First-principles data

| formula | symmetry | case | theory | remark | result |
|---|---|---|---|---|---|
| SrPd4Al6 | P-6m2 | - | DFT (r2SCAN) | - | energy above the convex hull 34 meV per atom; E_coh per atom 4.36 eV/atom; density of states at the Fermi level 0.29 per eV per atom; Sommerfeld constant without mass enhancement 7.6 mJ/(mol K²); crystallographic density Dx 5.93 g/cm3 |
| Ag3Te2S | Cmcm | - | r²SCAN+rVV10 | - | energy above the convex hull 53 meV per atom; E_coh per atom 2.96 eV/atom; density of states at the Fermi level 0.29 per eV per atom; Sommerfeld constant without mass enhancement 4.08 mJ/(mol K²); crystallographic density Dx 6.40 g/cm3; energy of formation including the spin-orbit interaction -0.021 eV/atom |
| LiTiO2 | I41/amd | - | r²SCAN, harmonic, at constant volume | - | constant-volume heat capacity at 298 K (r2SCAN, harmonic approximation) 74.4 J/(mol K) |
| Cu2TeSe6 | P-31m | on the lattice of Pd2TeSe6 | PBEsol+DMFT | - | electronic specific heat coefficient Cel/T 12.447 mJ/(mol K²) |
| Zr3IrPd2 | Cmmm | - | DFT (r2SCAN) | - | energy above the convex hull 85 meV per atom; E_coh per atom 6.12 eV/atom; density of states at the Fermi level 0.91 per eV per atom; Sommerfeld constant without mass enhancement 12.84 mJ/(mol K²); crystallographic density Dx 10.22 g/cm3; energy of formation including the spin-orbit interaction -0.717 eV/atom |
| melt-quenched amorphous Zr29.1Mg4.4Sr2.9O59.8N3.8 | - | - | r²SCAN+rVV10 | a learned potential made the glass | phonon contribution to the entropy at 300 K 2.30 k_B per atom; zero-point energy 67.2 meV per atom |
| melt-quenched amorphous boron silicon calcium aluminum oxide (B0.33Si0.31Ca0.27Al0.09O1.52) | - | - | r²SCAN+rVV10 | a learned potential made the glass | phonon contribution to the entropy at 300 K 1.85 k_B per atom; zero-point energy 101 meV per atom |
| Ti3Zn | Pm-3m | - | PBEsol+DMFT | - | electronic specific heat coefficient Cel/T 12.092 mJ/(mol K²) |
| NaZn(CO3)(OH) | Pc | - | DFT (r2SCAN) | - | isochoric molar heat capacity at 50 K 27.2 J/(mol K); isochoric molar heat capacity at 100 K 64.8 J/(mol K); isochoric molar heat capacity at 200 K 103.2 J/(mol K); isochoric molar heat capacity at 298 K 125.6 J/(mol K); isochoric molar heat capacity at 600 K 162.4 J/(mol K); isochoric molar heat capacity at 1000 K 180.0 J/(mol K) |
| W3Mo13 | Amm2 | - | DFT (r2SCAN) | - | energy above the convex hull 3 meV per atom; E_coh per atom 6.07 eV/atom; density of states at the Fermi level 0.50 per eV per atom; Sommerfeld constant without mass enhancement 19.0 mJ/(mol K²); crystallographic density Dx 11.9 g/cm3; energy of formation including the spin-orbit interaction 0.005 eV/atom |
| amorphous Si77Mg23 oxynitride with 32% N | - | - | r²SCAN+rVV10 | a learned potential made the glass | phonon contribution to the entropy at 300 K 1.55 k_B per atom; zero-point energy 101 meV per atom |
| SiN2 | Pa-3 | - | r²SCAN, quasi-harmonic to first order, at constant pressure, with the electrons' part, if any | - | r2SCAN isobaric heat capacity at 300 K 35.4 J/(mol K) |
| Co2AgAl4 (11-20) surface | R-3m | 4.2 Å film | PBEsol+DMFT | - | electronic specific heat coefficient Cel/T 60.914 mJ/(mol K²) |
| ScHfSnC | P-3m1 | - | DFT (r2SCAN) | - | energy above the convex hull 75 meV per atom; E_coh per atom 6.13 eV/atom; density of states at the Fermi level 0.42 per eV per atom; Sommerfeld constant without mass enhancement 3.92 mJ/(mol K²); crystallographic density Dx 8.28 g/cm3; energy of formation including the spin-orbit interaction -0.817 eV/atom |
| Hf2PdIn | P4/mmm | on the lattice of Hf2CuIn | PBEsol+DMFT | - | electronic specific heat coefficient Cel/T 7.404 mJ/(mol K²) |
| V2FeCo9 | P4/mmm | - | DFT (r2SCAN) | - | energy above the convex hull 70 meV per atom; E_coh per atom 4.73 eV/atom; density of states at the Fermi level 0.82 per eV per atom; Sommerfeld constant without mass enhancement 23.0 mJ/(mol K²); crystallographic density Dx 8.68 g/cm3 |